First-principles data

According to r2SCAN, LiNb2O4 (Pnnm) has a Nb local moment of 0.04 μB.
At the r2SCAN level, GaAl2As3 (Cc, No. 9) shows a volume of 22.9 Å^3/atom.
At the r2SCAN level, Ni9CuSb2 (P4/mmm, No. 123) shows a net magnetization of 0.12 Bohr magnetons per atom.
According to HLE16, BaBiCuTe3 (Cmcm, No. 63) (remark: doubtful) has a directional harmonic mean hole mass ⟨1/m_h*⟩⁻¹ of 1.622 m_0.
At the r2SCAN level, CuZn5 (Pmma, No. 51) shows a formation energy from the elements of -0.05 eV/atom.
At the r2SCAN level, U2Mo3Ge4 (P2_1/c, No. 14) shows a volumetric mass density of 10.8 g/cm³.
At the r2SCAN level, LaCrO4Br (C2/m, No. 12) shows an electron effective mass m_e* at 4° from c of 5.0 m_0, an electron effective mass at 4° from the normal to the bc plane of 10 m_0 and a b-axis electron effective mass of 19 m_0.
According to r2SCAN, melilite-type Eu2Be2SiO7 has a Eu local moment of 5.96 μB.